Computed values

Task: estimate the revTPSS result for hexagonal CInOY (P6_3mc).
Answer: volume of the unit cell (Z = 2) 125.8 Å³

Task: estimate the r2SCAN+U result for rhombohedral InMn3O5 (R3m).
Answer: unit-cell volume (hexagonal axes, Z = 3) 337.5 Å³

Task: estimate the HSE12s result for rhombohedral CrMo3Nb2 (R-3m).
Answer: volume of the conventional unit cell (hexagonal axes) 288.3 Å³ and number of atoms in the cell 18

Task: estimate the MACE-MPA-0 (machine-learned potential) result for LiNbO3 (C2/m).
Answer: unit-cell volume (Z = 4) 253.3 Å³

Task: estimate the BEEF-vdW result for monoclinic Bi2CoLa4 (P2_1/m).
Answer: cell volume V (Z = 2) 454.8 Å³ and volume per atom 32.49 Å³

Q: What does TM give for HfZr3Pd2 (P4mm)?
A: The volume of the unit cell is 117.3 Å³, the number of formula units Z is 1 and the volume per atom is 19.55 Å³.

Q: What does r2SCAN+rVV10 give for monoclinic N2S2Y2Zr (P2_1/c)?
A: The unit cell volume (Z = 4) is 509.3 Å³.

Task: estimate the OFR2 result for tetragonal AsBa4Sb (P4/mmm).
Answer: unit-cell volume 249.1 Å³ and number of atoms in the cell 6

Task: estimate the r²SCAN result for LiAg2Cl3 (I4/mmm).
Answer: unit cell volume (12 atoms) 243.8 Å³

Q: What does HSE06 give for trigonal As2B5InP4 (P3m1)?
A: The cell volume is 173.6 Å³ and the number of formula units Z is 1.

Task: estimate the revPBE0 result for cubic AsCs2Rb (Fm-3m).
Answer: unit cell volume (Z = 4) 721.1 Å³ and volume per atom 45.07 Å³

Q: What does PET-OMat-S (machine-learned potential) give for cubic SSe3 (Im-3m)?
A: The volume of the conventional unit cell (Z = 2) is 170.5 Å³.

Task: estimate the PET-OMat-S (machine-learned potential) result for trigonal Cd3S2Se (P31m).
Answer: cell volume V (Z = 2) 328.5 Å³ and volume per atom 27.37 Å³

Task: estimate the PBEsol result for monoclinic Br6KV (C2/m).
Answer: cell volume 502.4 Å³ and number of atoms in the cell 16

Q: What does PBEsol give for Sr2Mn3As2O2 (I4/mmm)?
A: The unit-cell volume (Z = 2) is 280.1 Å³.

Q: What does r²SCAN give for hexagonal CdLaSi (P6_3/mmc)?
A: The conventional cell volume (6 atoms) is 150.7 Å³ and the volume per atom is 25.12 Å³.